First-principles data

r2SCAN+rVV10 predicts that Pm-3n V3Sn(100) on Fm-3m HoTe(100) has a W_sep of 1.56 J/m², a shortest nearest-neighbour distance across the interface of 2.68 angstrom and a work function difference (V3Sn minus HoTe) of 0.35 eV.

r2SCAN+rVV10 predicts that YRh2(100) grown on As(0001) has a W_sep of 2.72 J/m², a shortest nearest-neighbour distance across the interface of 2.32 angstrom and a work function difference (YRh2 minus As) of -0.659 eV.

r2SCAN+rVV10 gives Cmcm TlI(111) on I4/mmm Sr4As2O(001) a W_sep of 0.60 J/m², a shortest nearest-neighbour distance across the interface of 2.70 angstrom and an interface dipole potential step ΔV of 0.71 eV.

r2SCAN+rVV10 gives In(101) grown on YSi(010) a W_sep of 1.57 J/m², a shortest nearest-neighbour distance across the interface of 3.14 angstrom and a work function difference (In minus YSi) of 1.49 eV.